DFT results

paraelectric tin thiohypodiphosphate
functional: r2SCAN+rVV10
¹¹⁹Sn quadrupole splitting: 0.69 mm/s